* Na4InGa3Bi2Sb14 (Pm), temperature: 600, bands: hse06, carriers: electrons, doping: 19: strained cells' stresses (r²SCAN+rVV10) longitudinal modulus, as AMSET was given it 45 GPa
* chalcopyrite ZnSnAs2, temperature: 300, bands: hse06, carriers: electrons, doping: 19: strained cells' stresses (r²SCAN) longitudinal modulus, as AMSET was given it 110 GPa
* CuAu-ordered CuInS2 (P-4m2): strained cells' stresses (r²SCAN) longitudinal modulus, as AMSET was given it 110 GPa
* ZnSnTe2 (No. 160), temperature: 600, bands: hse06, carriers: holes, doping: 19: strained cells' stresses (r²SCAN+rVV10) longitudinal modulus, as AMSET was given it 59 GPa